Task: estimate the r²SCAN+U result for CrGa2La3O9 in #164.
Answer: asymptotic Curie temperature -26 K